r2SCAN meta-GGA gives ZnCuPdSc (F-43m) an interband ε_2 averaged over 800–2500 nm of 35.

r2SCAN meta-GGA gives Ir6Ru2Ni (C2/m) an interband ε_2 averaged over 800–2500 nm of 124.

r²SCAN+rVV10 gives Th4SiPTe2 (P2/m) an interband ε_2 averaged over 800–2500 nm of 18.

r²SCAN+rVV10 gives Y8GeTe4Se3 (R-3m) an interband ε_2 averaged over 800–2500 nm of 16.